When the Ti-Pd-Zn compound Ti3PdZn2 [Pmmm] is calculated with r2SCAN meta-GGA, the average volume per atom is 15.4 A^3/atom.